Calculations on amorphous Sn71Ga16Zn13 oxide with r²SCAN+rVV10 (remark: a learned potential made the glass) yield a high-frequency dielectric constant ε_∞ of 4.18 and a static permittivity ε_s of 15.9.
Calculations on a-Hf0.33Al0.3Y0.24Ta0.13O1.795 with r²SCAN+rVV10 (remark: a learned potential made the glass) yield a high-frequency dielectric constant ε_∞ of 3.85 and a static permittivity ε_s of 16.2.
With r²SCAN+rVV10, we obtain for a-Hf0.78Ba0.22O1.78 (remark: a learned potential made the glass) a high-frequency dielectric constant ε_∞ of 3.98 and a static permittivity ε_s of 17.2.
Calculations on a-Ta0.67La0.33O2.17 with r²SCAN+rVV10 (remark: a learned potential made the glass) yield a high-frequency dielectric constant ε_∞ of 4.14 and a static permittivity ε_s of 19.9.
With r²SCAN+rVV10, we obtain for a-Si0.6La0.26Al0.14O1.8 (remark: a learned potential made the glass) a high-frequency dielectric constant ε_∞ of 2.81 and a static permittivity ε_s of 9.13.
With r²SCAN+rVV10, we obtain for a-La0.5Nb0.5O2 (remark: a learned potential made the glass) a high-frequency dielectric constant ε_∞ of 4.34 and a static permittivity ε_s of 22.7.
With r²SCAN+rVV10, we obtain for a-As0.14Se0.86 (remark: a learned potential made the glass) a high-frequency dielectric constant ε_∞ of 7.36 and a static permittivity ε_s of 9.58.
With r²SCAN+rVV10, we obtain for amorphous tantalum hafnium aluminum oxide (Hf/(Ta+Hf+Al) = 0.29, Al/(Ta+Hf+Al) = 0.14) (remark: a learned potential made the glass) a high-frequency dielectric constant ε_∞ of 4.08 and a static permittivity ε_s of 17.1.
Calculations on a-Si0.2Sb0.43Te0.37 with r²SCAN+rVV10 (remark: a learned potential made the glass) yield a high-frequency dielectric constant ε_∞ of 18.0 and a static permittivity ε_s of 28.3.
With r²SCAN+rVV10, we obtain for amorphous Zr62Nb24Hf14 oxide (remark: a learned potential made the glass) a high-frequency dielectric constant ε_∞ of 4.79 and a static permittivity ε_s of 24.4.
With r²SCAN+rVV10, we obtain for a-Ge0.32As0.13Se0.55 (remark: a learned potential made the glass) a high-frequency dielectric constant ε_∞ of 8.33 and a static permittivity ε_s of 11.9.
Calculations on amorphous Hf62Al27Zr11 oxide with r²SCAN+rVV10 (remark: a learned potential made the glass) yield a high-frequency dielectric constant ε_∞ of 4.16 and a static permittivity ε_s of 18.8.
Calculations on a-Zn0.6In0.4O1.2 with r²SCAN+rVV10 (remark: a learned potential made the glass) yield a high-frequency dielectric constant ε_∞ of 4.50 and a static permittivity ε_s of 14.6.
Calculations on amorphous Ta56Nb30Bi14 oxide with r²SCAN+rVV10 (remark: a learned potential made the glass) yield a high-frequency dielectric constant ε_∞ of 4.51 and a static permittivity ε_s of 23.1.
Calculations on a-Hf0.52Al0.35Ti0.13O1.825 with r²SCAN+rVV10 (remark: a learned potential made the glass) yield a high-frequency dielectric constant ε_∞ of 4.11 and a static permittivity ε_s of 18.9.
With r²SCAN+rVV10, we obtain for a-Si0.5Li0.23Al0.15Sr0.12O1.46 (remark: a learned potential made the glass) a high-frequency dielectric constant ε_∞ of 2.46 and a static permittivity ε_s of 6.86.